Simulation summary

Within DFT-PBEsol, PdPtTe2 (P-3m1) is found to have a unit cell volume of 84.87 Å³ and a number of atoms in the cell of 4. Within DFT-PBEsol, bcc Li is found to have a unit cell volume (2 atoms) of 40.88 Å³. orthorhombic AlFeW9 (Cmmm, #65) was studied in DFT-r2SCAN, where its unit cell volume (44 atoms) equals 679.8 Å³. monoclinic Zn4CdMg3O8 (Pm, #6) was studied in MACE-MPA-0 (machine-learned potential), where its unit cell volume equals 204.9 Å³, its number of formula units Z equals 1 and its volume per atom equals 12.81 Å³. Within PET-MAD-S 1.6 (machine-learned potential), monoclinic Si2GeC (Pm, #6) is found to have a unit cell volume of 244.0 Å³, a number of formula units Z of 4 and a volume per atom of 15.25 Å³. monoclinic CrGa6FeO12 (C2/c, #15) was studied in r2SCAN+U, where its unit cell volume (Z = 4) equals 836.0 Å³. trigonal ZnCd2MgSe4 (P3m1, #156) was studied in DFT-PBEsol, where its unit cell volume equals 209.3 Å³ and its number of formula units Z equals 1. Within r2SCAN+D3(BJ), Nb3TeSe (Fmm2) is found to have a unit cell volume (Z = 12) of 1251 Å³.